compound & symmetry & system & functional & lattice thermal conductivity along c at 300 K by the Boltzmann equation in HSE06 [W/(m K)] & expt. \\
\hline
Ga$_{3}$ScHO$_{5}$ & C2/m & temperature: 300 & HSE06 hybrid DFT & 8.10 & - \\
Si$_{2}$Se & Cmcm & temperature: 300 & HSE06+D3 & 26.84 & - \\
CdHgTe$_{2}$ & I$\bar{4}$2d & temperature: 300 & HSE06 hybrid DFT & 1.36 & - \\
2H-copper aluminum dioxide & P6$_{3}$/mmc & temperature: 300 & HSE06 hybrid DFT & 80.97 & CuAlO2 (delafossite, R-3m): thermal conductivity = 3.5 W/(m K) (298 K, bulk material) \\